Simulation summary

TaNiGa (Cmcm) by PBEsol+DMFT -> largest paramagnetic-state d-shell local moment at long times 0.050 μ_B, maximum instantaneous local moment of a d shell 1.008 μ_B, mass enhancement m*/m 1.130
AlP(001)/Ni2Si interface by r²SCAN -> interfacial energy 1.48 J/m2
Ge, substitutional S atom neighboring a substitutional C atom by r²SCAN -> E_bind (isolated defects minus complex) for C_{Ge}^0 + S_{Ge}^+1 → (C_{Ge}–S_{Ge})^+1 0.58 eV, E_bind (isolated defects minus complex) for C_{Ge}^0 + S_{Ge}^0 → (C_{Ge}–S_{Ge})^0 0.75 eV
Mg5Pd10Si16 (F-43m) by r2SCAN with spin–orbit coupling (remark: The undoped crystal's own electrons and holes change the coefficient by 10 μV/K or more up to 10²¹ per cm³ at 300 K, up to 10²¹ at 600 K and up to 10²¹ at 900 K, and the second set's often at heavier doping and lower temperature too. Those values, of which some even have their sign reversed, hang on the overlap, and on giving electrons and holes the same relaxation time. HSE06 gives these bands no gap) -> intrinsic Seebeck coefficient at 300 K with DOS scattering -4 μV K⁻¹, intrinsic Seebeck coefficient at 600 K with DOS scattering -15 μV K⁻¹, intrinsic Seebeck coefficient at 900 K with DOS scattering 9 μV K⁻¹
SrGeTeO6 (P312) by r²SCAN (remark: signs depend on the cell's orientation) -> piezoelectric coefficient d14 -2.2 pC/N, piezoelectric coefficient d22 -0.8 pC/N
CaCu2F8 (I422) by r²SCAN -> ratio of bulk to shear moduli (K/G) 5.96, longitudinal sound velocity vL 3.61 km s⁻¹, speed of sound (transverse waves) 1.34 km s⁻¹, average elastic wave velocity vm 1.52 km s⁻¹, TD 191 K, minimum lattice thermal conductivity 0.63 W/(m K)
Imma Zn2SnO4(101) [spinel (111)] on P-3m1 CaMg2N2(0001) by r2SCAN+rVV10 with HSE06 band edges -> VBM of Zn2SnO4 relative to CaMg2N2 -2.45 eV, CBM of Zn2SnO4 relative to CaMg2N2 -2.94 eV
Sn3TeS2 (Immm) by r2SCAN+rVV10 -> R at λ = 450 nm 64 %, R at λ = 550 nm 60 %, R at λ = 633 nm 61 %, R at λ = 650 nm 61 %
LaBe3As3 (Pnma) by r²SCAN -> formation energy from the elements -0.68 eV atom⁻¹
BaCe2NpN5 (Immm) by r²SCAN -> E above hull 7 meV atom⁻¹, cohesive energy of the solid 5.70 eV atom⁻¹, ρ_calc 7.99 g/cm³, formation energy with SOC -1.476 eV atom⁻¹
LaCoN (P42/mmc) by r²SCAN -> L* value 70, CIE a* 3, CIELAB b* 1, chroma C* 3
Rh14IrZn (Amm2) by r²SCAN -> minimum Rh–Ir interatomic distance 2.66 Å, minimum Rh–Rh interatomic distance 2.67 Å, minimum Rh–Zn interatomic distance 2.67 Å
Sn2Si3C3 (Pm) by PBEsol -> average volume per atom 14.9 Å³/atom
ScIr2Si2 (P4/nmm) by r²SCAN -> unscreened intraband plasma energy 3.97 eV, lowest bare plasma energy over all polarisations 2.38 eV, lowest volume plasmon energy Ep 21.31 eV, total solar absorptance of an opaque surface 45 %, visible light transmission (VLT) through a 10 nm film 28 %, hyperbolic spectral bandwidth Δ(ħω) 0.00 eV
Cu2In2Te3S (C2) by r2SCAN and r2SCAN+rVV10 -> ε(0) 14.0
Ca9In4H (I4/m) by r²SCAN -> ε″ (interband, 3 eV) 5.9, ε″ (interband, 5 eV) 4.1